Simulation summary

[vdW-DF-cx] tetragonal Fe₄CoPd₃ (P4/mmm): DOS within ~0.2 eV of E_F = 0.826 states/eV per atom, spin polarization around the Fermi energy = -64.50 %, largest atomic spin magnetic moment = 2.953 μB
[r²SCAN] orthorhombic Lu₂Pd₂Si (Immm) (remark: doubtful): DOS within ~0.2 eV of E_F = 0.572 states/eV per atom
[M06-SX] cubic NbRhCu₄ (F4̄3m) (remark: doubtful: the average over energy may be far from the value at the Fermi level itself, and can even change the other way): DOS within ~0.2 eV of E_F = 0.065 states/eV per atom
[SOGGA] tetragonal TiVCN (P4mm): DOS within ~0.2 eV of E_F = 0.525 states/eV per atom
[r²SCAN] tetragonal Ga₃N₂As (I4̄m2): DOS within ~0.2 eV of E_F = 0.073 states/eV per atom
[mBEEF] trigonal Mn₆CN₂ (P3̄1m), at 10 gigapascals: DOS within ~0.2 eV of E_F = 0.503 states/eV per atom, spin polarization around the Fermi energy = 7.89 %, largest atomic spin magnetic moment = 2.454 μB
[r²SCAN] cubic Ru₇Co (Fm3̄m): DOS within ~0.2 eV of E_F = 1.019 states/eV per atom, single-crystal elastic constant C11 = 518.4 GPa, single-crystal elastic constant C12 = 228.2 GPa
[r2SCAN+SOC] tetragonal Hf₃Ru₂Ir (P4/mmm): DOS within ~0.2 eV of E_F = 0.444 states/eV per atom
[DFT-LDA] orthorhombic Mo₃Al (Cmcm): DOS within ~0.2 eV of E_F = 0.892 states/eV per atom
[r²SCAN] trigonal Zr₂C (P3̄m1), in the Ta₂C lattice: DOS within ~0.2 eV of E_F = 0.658 states/eV per atom, mean Fermi speed = 3.481 10⁵ m/s, directionally averaged bare plasma frequency = 4.344 eV, ab-plane unscreened plasma frequency = 4.446 eV, c-axis Drude plasma frequency = 4.132 eV, ⟨ρλ⟩ (orientational average) = 10.62 10⁻¹⁶ Ω m²
[DFT-LDA] (100) monoclinic Ga₂Al₃O₈ surface (C2/m), 13.5 Å thick: DOS within ~0.2 eV of E_F = 0.571 states/eV per atom
[HSE] cubic BeSrCaFeO₆ (F4̄3m): DOS within ~0.2 eV of E_F = 0.242 states/eV per atom, spin polarization around the Fermi energy = -100 %, largest atomic spin magnetic moment = 2.543 μB
[SG4] tetragonal WSi₈ (I4/mmm), in the WAl₈ lattice: DOS within ~0.2 eV of E_F = 0.406 states/eV per atom
[WC] tetragonal TaRu (P4/mmm), under biaxial strain of +1% in the (100) plane, other dimensions fixed: DOS within ~0.2 eV of E_F = 1.027 states/eV per atom, mean Fermi speed = 4.728 10⁵ m/s
[AM05] rhombohedral RuCo₃GeSi₃ (R3), -2% biaxial strain parallel to (0001): DOS within ~0.2 eV of E_F = 0.746 states/eV per atom
[HSE] hexagonal AuCu (P6̄m2): DOS within ~0.2 eV of E_F = 0.231 states/eV per atom, mean Fermi speed = 13.87 10⁵ m/s
[GGA-PBEsol] rhombohedral Ni₂CuSn₄ (R3̄m): DOS within ~0.2 eV of E_F = 0.357 states/eV per atom
[WC] rhombohedral NiAg₂In₄ (R3̄m): DOS within ~0.2 eV of E_F = 0.435 states/eV per atom
[HSEsol] rhombohedral NbBSe (R3̄m): DOS within ~0.2 eV of E_F = 0.152 states/eV per atom
[MS2] tetragonal SrRh₂As₂ (I4/mmm), under uniaxial strain of +3.6% in the [001] direction: DOS within ~0.2 eV of E_F = 0.429 states/eV per atom, energy difference ΔE with respect to the unstrained lattice = 5.444 meV atom⁻¹, longitudinal stress in uniaxial tension (+) or compression (−) = 2.389 GPa
[HLE17] AlB2-type VB₂ (P6/mmm), shear strain of +1.5% between the [0001] and [11̄00] directions: DOS within ~0.2 eV of E_F = 0.429 states/eV per atom, mean Fermi speed = 4.308 10⁵ m/s
[AM05] tetragonal Ti₂InGe (P4/mmm): DOS within ~0.2 eV of E_F = 0.538 states/eV per atom, mean Fermi speed = 3.769 10⁵ m/s
[GGA-PBEsol] CmPt2 (Fd-3m): DOS within ~0.2 eV of E_F = 0.502 states/eV per atom, largest atomic spin magnetic moment = 6.692 μB
[GGA-PBEsol] NiAs-type TiAs, at 2 gigapascals: DOS within ~0.2 eV of E_F = 0.783 states/eV per atom, mean Fermi speed = 3.081 10⁵ m/s, directionally averaged bare plasma frequency = 3.488 eV, ab-plane unscreened plasma frequency = 3.056 eV, c-axis Drude plasma frequency = 4.222 eV, ⟨ρλ⟩ (orientational average) = 12.95 10⁻¹⁶ Ω m²
[r2SCAN+SOC] tetragonal AlLaZnIn₂ (I4̄m2): DOS within ~0.2 eV of E_F = 0.299 states/eV per atom
[HSE] (001) monoclinic TaNb₂W₈ surface (C2/m), 20.6 Å thick: DOS within ~0.2 eV of E_F = 0.436 states/eV per atom
[r²SCAN] Mn5ZnGa2 (I4/mmm): DOS within ~0.2 eV of E_F = 0.641 states/eV per atom, spin polarization around the Fermi energy = -51.39 %, largest atomic spin magnetic moment = 3.680 μB
[HSEsol] monoclinic Pd₄In₂SnSb (Pm): DOS within ~0.2 eV of E_F = 0.245 states/eV per atom
[DFT-LDA] orthorhombic V₂H (C222), in the Ta₂H lattice: DOS within ~0.2 eV of E_F = 0.880 states/eV per atom, mean Fermi speed = 2.491 10⁵ m/s
[TM] V2Cr2C3 (C2/m): DOS within ~0.2 eV of E_F = 0.654 states/eV per atom
[OFR2] orthorhombic SnSi₄C (Imm2), at 8 gigapascals: DOS within ~0.2 eV of E_F = 0.225 states/eV per atom
[GGA-PBEsol] In4AlN4Sb (R3m): DOS within ~0.2 eV of E_F = 0.148 states/eV per atom